First-principles data

InMg₂ (space group Cmmm, #65)
functional: r²SCAN
net magnetic moment: 0.00 μB/formula unit

PdSi15B8P8 (space group C2)
functional: r²SCAN
net magnetic moment: 0.00 μB/formula unit

FeMn₃Ge₂ (space group Ibam, #72)
functional: r²SCAN
net magnetic moment: 0.00 μB/formula unit

Ni₂PbO₃ (space group Cmmm, #65)
functional: TPSS
remark: another spin order may be lower
net magnetic moment: 1.18 μB/formula unit

VNbCl₆ (space group P3̄1m, #162)
functional: r²SCAN+U+rVV10
net magnetic moment: 2.0 μB/formula unit

TaHfSi (space group P4/nmm, #129)
functional: PBE
net magnetic moment: 0.00 μB/formula unit

ferrous dititanate (space group C2/c, #15)
functional: r²SCAN+U
net magnetic moment: 0.00 μB/formula unit

OsRuRe₁₄ (space group P3m1, #156)
functional: r²SCAN
net magnetic moment: 0.00 μB/formula unit

Co₄PtSc (space group F4̄3m, #216)
functional: r²SCAN-L
remark: another spin order may be lower
net magnetic moment: 6.50 μB/formula unit

TiLu₂SrO₆ (space group P2₁, #4)
functional: r²SCAN
net magnetic moment: 0.00 μB/formula unit

PdFeMnSi (space group F4̄3m, #216)
functional: r²SCAN
remark: another spin order may be lower
net magnetic moment: 5.00 μB/formula unit

Y₃Si₂ (space group Immm, #71)
functional: r²SCAN
net magnetic moment: 0.77 μB/formula unit

NbO₄Cl (space group Ima2, #46)
functional: r²SCAN+rVV10
net magnetic moment: 0.00 μB/formula unit

magnesium molybdate (space group P4̄2₁m, #113)
functional: r²SCAN
net magnetic moment: 0.00 μB/formula unit

Cd3W(H2PO3)8·4H2O (space group P1)
functional: r²SCAN+rVV10
remark: the magnetic order is undecided
net magnetic moment: 2.00 μB/formula unit

Fe₂AgLiTe₄ (space group I4̄, #82)
functional: r²SCAN+rVV10
net magnetic moment: 0.00 μB/formula unit

Rb2Sn2O3 (space group R-3m)
functional: PBE
net magnetic moment: 0.00 μB/formula unit

Zr3TiTe4 (space group Pmn21)
functional: r²SCAN
net magnetic moment: 0.00 μB/formula unit

CuAlF5 (space group Immm)
functional: HSE06
remark: other calculations of this phase find no net moment
net magnetic moment: 1.00 μB/formula unit

TlAs (space group R3̄m, #166)
functional: PBE
net magnetic moment: 0.00 μB/formula unit

Sc4ZrN2 (space group P-3m1)
functional: r²SCAN
remark: the magnetic order is undecided
net magnetic moment: 0.65 μB/formula unit

Tl₂Ti₆O (space group I4/mmm, #139)
functional: r²SCAN
net magnetic moment: 0.00 μB/formula unit

Al₂PtCo (space group P4/mmm, #123)
functional: PBE
net magnetic moment: 0.78 μB/formula unit

TiMnGeO₆ (space group Pmn2₁, #31)
functional: r²SCAN+U
net magnetic moment: 0.00 μB/formula unit

Pu₂CsCl₆ (space group C2/m, #12)
functional: r²SCAN+U
net magnetic moment: 11.00 μB/formula unit

MoFe₂Si (space group Fm3̄m, #225)
functional: r²SCAN
net magnetic moment: 0.00 μB/formula unit

PdSi₃ (space group Cmc2₁, #36)
functional: r²SCAN
net magnetic moment: 0.00 μB/formula unit

Mn₃Ca₅Cl₁₆ (space group Cm, #8)
functional: r²SCAN+U+rVV10
net magnetic moment: 5.00 μB/formula unit

Ta₂TeSe₂S (space group P3m1, #156)
functional: rev-vdW-DF2
net magnetic moment: 0.00 μB/formula unit

SnMg₆O₈ (space group Fm3̄m, #225)
functional: HSE06
net magnetic moment: 0.00 μB/formula unit

W₃BP₂ (space group Cmcm, #63)
functional: PBE
net magnetic moment: 0.00 μB/formula unit

Ga2SnO3 (space group P21)
functional: r²SCAN+rVV10
net magnetic moment: 0.00 μB/formula unit